Calculated properties

## RhHf [Pm-3m]
TM results
volume of the unit cell: 33.91 Å³
number of formula units Z: 1

## Au<sub>2</sub>HgSSe<sub>2</sub>SiTe [Cm, No. 8]
DFT-PBEsol results
volume of the unit cell (Z = 2): 396.0 Å³

## SrAl2As2 [P2/m]
DFT-r2SCAN results
volume of the conventional unit cell (Z = 4): 494.0 Å³

## half-Heusler BiLaPt
DFT-PBEsol results
cell volume (Z = 4): 323.2 Å³
volume per atom: 26.94 Å³

## 3C-CSi
MACE-MPA-0 (machine-learned potential) results
unit cell volume (Z = 4): 84.40 Å³

## AlAs<sub>3</sub>AuCdLi<sub>3</sub> [C222<sub>1</sub>, No. 20]
DFT-HSE06 results
volume of the conventional unit cell: 673.9 Å³
number of formula units Z: 4
volume per atom: 18.72 Å³

## CoFeNiPt [Cm, No. 8]
PET-OMat-S (machine-learned potential) results
volume of the unit cell: 199.3 Å³
number of formula units Z: 4

## Ag<sub>2</sub>Se<sub>4</sub>ThTl<sub>2</sub> [C2/m, No. 12]
DFT-r2SCAN results
unit cell volume: 492.5 Å³
number of formula units Z: 2

## MnBr2 [P-3m1]
r2SCAN+rVV10 results
unit cell volume: 307.6 Å³
number of formula units Z: 4

## AlCd<sub>2</sub>Ir<sub>2</sub>Sn<sub>3</sub> [Cm, No. 8]
PET-MAD-S 1.6 (machine-learned potential) results
cell volume V (Z = 2): 316.3 Å³

## CuNbP<sub>2</sub> [Pnma, No. 62]
DFT-r2SCAN results
volume of the conventional unit cell (16 atoms): 231.5 Å³

## CaIn<sub>4</sub>La [Imm2, No. 44]
r2SCAN+D3(BJ)-ATM results
unit-cell volume: 329.9 Å³
number of formula units Z: 2
volume per atom: 27.49 Å³

## Mn<sub>3</sub>RuY<sub>2</sub> [P6<sub>3</sub>/mmc, No. 194]
DFT-r2SCAN results
unit cell volume: 225.7 Å³
number of formula units Z: 2

## PTi [P6<sub>3</sub>/mmc, No. 194]
DFT-r2SCAN results
unit cell volume: 123.8 Å³
number of atoms in the cell: 8
volume per atom: 15.47 Å³

## I<sub>10</sub>Nb<sub>4</sub>O<sub>5</sub> [P2, No. 3]
HSE06+D3 results
cell volume: 552.1 Å³
number of atoms in the cell: 19

## BaMgSnS4 [I-4]
DFT-PBE results
volume of the conventional unit cell: 402.9 Å³
number of formula units Z: 2

## ordered Hf<sub>0.5</sub>Zr<sub>0.5</sub>O<sub>2</sub> [Pmmn, No. 59]
PET-OMat-S (machine-learned potential) results
unit cell volume: 136.8 Å³
number of atoms in the cell: 12

## S<sub>3</sub>Sc<sub>2</sub> [P-3m1, No. 164]
DFT (LDA) results
unit cell volume (Z = 1): 100.1 Å³

## Ba<sub>3</sub>Ga<sub>4</sub>O<sub>9</sub> [P-1, No. 2]
DFT-HSE06 results
volume of the unit cell: 537.9 Å³
number of atoms in the cell: 32

## ordered Sn<sub>0.25</sub>Si<sub>0.75</sub> [C2/m, No. 12]
GFN1-xTB (tight binding) results
unit cell volume: 384.1 Å³
number of atoms in the cell: 16

## stannite CdCu<sub>2</sub>Se<sub>4</sub>Sn [I-42m, No. 121]
PBE+D3(BJ) results
cell volume V (16 atoms): 394.7 Å³

## L12 Ni<sub>3</sub>Si
DFT-PBEsol results
conventional cell volume: 41.64 Å³
number of atoms in the cell: 4

## Pd2Si [P-62m]
LAK results
conventional cell volume (9 atoms): 132.9 Å³
volume per atom: 14.77 Å³

## hcp Au [P63/mmc]
DFT-PBEsol results
conventional cell volume: 34.06 Å³
number of atoms in the cell: 2